Computed values

Crystal & Symmetry & System & Method & Remark & Result \\
\hline
La$_{6}$Zn$_{2}$Ga & No. 69 & - & DFT-r2SCAN & - & absolute value of eQV_zz/h at the gallium nucleus 2.48 MHz; highest Ga NQR frequency 1.24 MHz \\
Zr$_{3}$Fe$_{4}$Si$_{4}$ & No. 71 & - & DFT-r2SCAN & - & elastic stiffness C44 67.1 GPa; elastic stiffness C55 102 GPa; elastic stiffness C66 116 GPa \\
La$_{2}$YGa$_{4}$ & No. 71 & - & DFT-r2SCAN & - & mean imaginary dielectric constant ε₂ due to interband transitions at wavelengths of 800 to 2500 nm 25 \\
Cr3O8 & C2/m & - & r2SCAN+U+rVV10 and HSE06 & - & centre of the most intense infrared absorption band 706 cm⁻¹; IR intensity of the most intense mode 5354 km/mol; total infrared intensity 20122 km/mol; ω$_{LO}$,max 1092 cm⁻¹ \\
SmOF & No. 166 & native O interstitial & DFT-HSE06 & further charges may be stable; 4f levels left out & (+2/0) defect level above the top of the valence band 1.00 eV; (+2/0) defect level below the bottom of the conduction band 5.24 eV \\
pyrite-type CdSe2 & Pa-3 & - & DFT-HSE06 & - & computed E$_{g}$ (direct) 1.69 eV; mass per unit volume 6.02 g/cm3; energy relative to the most stable decomposition products 69 meV atom⁻¹ \\
CoCuPd8 & Cmmm & - & DFT-r2SCAN & - & lowest q = 0 optical phonon frequency ν$_{opt}$ (minus sign if imaginary) 84.77 cm⁻¹ \\
BaZrF6 & Cmme & O on F's site, site 8m at 0 0.07 0.16, in the growth that favours it most & r2SCAN with HSE06 band edges & further charges may be stable & defect formation energy at the valence band maximum (q = +3) -2.75 eV; defect formation energy at the valence band maximum (q = +2) -1.40 eV; defect formation energy at the valence band maximum (q = 0) 2.27 eV; defect formation energy at the valence band maximum (q = -1) 5.84 eV \\